r²SCAN run on La2FeCoSi2 [P-4m2] finished: La 5d orbital occupancy per atom = 2.4, normalized first moment of the occupied La 5d projected density of states about EF = -1.95 eV, La 4f orbital occupancy per atom = 0.2, normalized first moment of the occupied La 4f projected density of states about EF = -1.64 eV, Fe 3d orbital occupancy per atom = 6.9, normalized first moment of the occupied Fe 3d projected density of states about EF = -1.79 eV
r2SCAN+U+rVV10 run on Fe2Cl13 [P-1] finished: Fe 3d orbital occupancy per atom = 5.9, mean energy of the filled iron 3d states measured from the valence band edge = -5.86 eV, Cl 3p orbital occupancy per atom = 5.2, mean energy of the filled chlorine 3p states measured from the valence band edge = -2.30 eV
r²SCAN run on MgPdIn5 [P4/mmm] finished: Pd 4d orbital occupancy per atom = 9.3, normalized first moment of the occupied Pd 4d projected density of states about EF = -3.57 eV, In 5s orbital occupancy per atom = 1.2, normalized first moment of the occupied In 5s projected density of states about EF = -5.39 eV, In 5p orbital occupancy per atom = 2.1, normalized first moment of the occupied In 5p projected density of states about EF = -3.56 eV
r²SCAN run on Ba2CuZn6Al [R-3m] finished: Al 3p orbital occupancy per atom = 3.6, normalized first moment of the occupied Al 3p projected density of states about EF = -2.36 eV
r²SCAN run on LaPt3Cu2 [P6/mmm] finished: La 5d orbital occupancy per atom = 2.0, normalized first moment of the occupied La 5d projected density of states about EF = -3.46 eV, La 4f orbital occupancy per atom = 0.2, normalized first moment of the occupied La 4f projected density of states about EF = -2.43 eV, Pt 5d orbital occupancy per atom = 9.1, normalized first moment of the occupied Pt 5d projected density of states about EF = -3.38 eV
r²SCAN run on La5RuZn2 [Pbam] finished: Zn 3d orbital occupancy per atom = 9.9, normalized first moment of the occupied Zn 3d projected density of states about EF = -7.08 eV
r²SCAN run on Fr2Tl3F5 [C2/m] finished: Tl 6s orbital occupancy per atom = 1.8, mean energy of the filled thallium 6s states measured from the valence band edge = -2.92 eV, Tl 6p orbital occupancy per atom = 0.6, mean energy of the filled thallium 6p states measured from the valence band edge = -3.25 eV, F 2p orbital occupancy per atom = 5.7, mean energy of the filled fluorine 2p states measured from the valence band edge = -2.30 eV
r2SCAN+U run on NaCr(CO3)2 [R-3] finished: Cr 3d orbital occupancy per atom = 4.1, mean energy of the filled chromium 3d states measured from the valence band edge = -2.01 eV, C 2p orbital occupancy per atom = 1.4, mean energy of the filled carbon 2p states measured from the valence band edge = -6.50 eV, O 2p orbital occupancy per atom = 4.8, mean energy of the filled oxygen 2p states measured from the valence band edge = -3.67 eV
r2SCAN+rVV10 run on K3Pu2ZrTe6 [C2/m] finished: K 3p orbital occupancy per atom = 6.0, mean energy of the filled potassium 3p states measured from the valence band edge = -14.85 eV, Pu 6d orbital occupancy per atom = 2.0, Pu 5f orbital occupancy per atom = 5.5, mean energy of the filled plutonium 5f states measured from the valence band edge = -0.92 eV, Zr 4d orbital occupancy per atom = 2.7
r2SCAN+rVV10 run on ordered Cs0.5K1.5TlCl3 [C2/m] finished: Tl 6p orbital occupancy per atom = 0.7, Cl 3p orbital occupancy per atom = 5.7, mean energy of the filled chlorine 3p states measured from the valence band edge = -1.26 eV
r²SCAN run on La4O3N2 [C2/m] finished: La 5d orbital occupancy per atom = 1.4, mean energy of the filled lanthanum 5d states measured from the valence band edge = -1.94 eV, La 4f orbital occupancy per atom = 0.2, mean energy of the filled lanthanum 4f states measured from the valence band edge = -1.21 eV, O 2p orbital occupancy per atom = 4.8, mean energy of the filled oxygen 2p states measured from the valence band edge = -2.52 eV
r2SCAN+rVV10 run on C2H7I3N2O2 [P21/c] finished: C 2p orbital occupancy per atom = 2.0, mean energy of the filled carbon 2p states measured from the valence band edge = -7.06 eV, H 1s orbital occupancy per atom = 0.5, mean energy of the filled hydrogen 1s states measured from the valence band edge = -7.97 eV, O 2p orbital occupancy per atom = 4.6, mean energy of the filled oxygen 2p states measured from the valence band edge = -4.37 eV
r²SCAN run on La2Rh3PtSi4 [P-4m2] finished: La 5d orbital occupancy per atom = 2.2, normalized first moment of the occupied La 5d projected density of states about EF = -2.81 eV, La 4f orbital occupancy per atom = 0.2, normalized first moment of the occupied La 4f projected density of states about EF = -2.05 eV, Rh 4d orbital occupancy per atom = 8.4, normalized first moment of the occupied Rh 4d projected density of states about EF = -3.00 eV
r2SCAN+rVV10 run on Tl2Pb2US6 [C2/m] finished: Tl 6s orbital occupancy per atom = 1.9, mean energy of the filled thallium 6s states measured from the valence band edge = -3.68 eV, Tl 6p orbital occupancy per atom = 0.9, Pb 6s orbital occupancy per atom = 1.9, mean energy of the filled lead 6s states measured from the valence band edge = -6.23 eV, Pb 6p orbital occupancy per atom = 1.5
r2SCAN+rVV10 run on SrCu2Sb2O4Se2 [I4/mmm] finished: O 2p orbital occupancy per atom = 5.1, normalized first moment of the occupied O 2p projected density of states about EF = -2.95 eV, Se 4p orbital occupancy per atom = 4.6, normalized first moment of the occupied Se 4p projected density of states about EF = -3.15 eV
r²SCAN run on Zr2TiNi2Pd2As4 [Pm] finished: Zr 4d orbital occupancy per atom = 3.1, normalized first moment of the occupied Zr 4d projected density of states about EF = -3.01 eV, Ti 3d orbital occupancy per atom = 2.9, normalized first moment of the occupied Ti 3d projected density of states about EF = -2.30 eV, Ni 3d orbital occupancy per atom = 8.9, normalized first moment of the occupied Ni 3d projected density of states about EF = -2.22 eV